Calculated properties

Compound  Space group  Theory  Result
Cd2B2O5  P-1  r2SCAN meta-GGA  phonon contribution to the entropy (T = 50 K) 16.2 J/(mol K); phonon contribution to the entropy (T = 100 K) 52.2 J/(mol K); phonon contribution to the entropy (T = 200 K) 118.8 J/(mol K); phonon contribution to the entropy (T = 298 K) 171.9 J/(mol K); phonon contribution to the entropy (T = 600 K) 291.6 J/(mol K); phonon contribution to the entropy (T = 1000 K) 394.2 J/(mol K)
CaPa2F11  Ibam  r2SCAN meta-GGA  energy above hull (E_hull) 36 meV/atom; cohesive energy of the solid 5.87 eV atom⁻¹; N(EF) 0.57 per eV per atom; Sommerfeld parameter γ from the bare DOS at EF 18.6 mJ/(mol K²); theoretical density 4.88 g/cm³; formation energy with SOC -4.130 eV atom⁻¹